r2SCAN gives PbCdSe2 [R-3m, rhombohedral] a volume of the unit cell (hexagonal axes) of 313.2 Å³ and a number of formula units Z of 3.
HSE06+D3 predicts that ordered ReS0.5Se1.5 [P-1, triclinic] has a conventional cell volume (12 atoms) of 241.5 Å³.
PBEsol predicts that NaS2F2 [C2/m, monoclinic] has a volume of the unit cell (Z = 2) of 163.6 Å³.
MACE-MPA-0 (machine-learned potential) predicts that InAl3Ga2N6 [Cm, monoclinic] has a unit cell volume of 283.3 Å³, a number of atoms in the cell of 24 and a volume per atom of 11.80 Å³.
r2SCAN gives chalcopyrite CuAlS2 a unit cell volume (16 atoms) of 293.8 Å³.
r2SCAN predicts that Ba2SeTe [R-3m] has a conventional cell volume (hexagonal axes) of 482.7 Å³ and a number of formula units Z of 3.
HSE06+D3 gives Al2BiSb [I-42d, tetragonal] a unit cell volume (Z = 4) of 468.2 Å³ and a volume per atom of 29.26 Å³.
PBEsol predicts that Sb4Se3Te3 [C2/m, monoclinic] has a cell volume V of 577.9 Å³, a number of formula units Z of 2 and a volume per atom of 28.89 Å³.